First-principles data

[r2SCAN meta-GGA] Ti2Ta4C3Sb3 [C2/c], 121Sb Mössbauer spectrum: average isomer shift relative to InSb = 0.76 mm/s